[r2SCAN+rVV10] Sn4PoSe3 [Pm], 119Sn Mössbauer spectrum: mean isomer shift δ with respect to CaSnO3 or SnO2 = 3.23 mm/s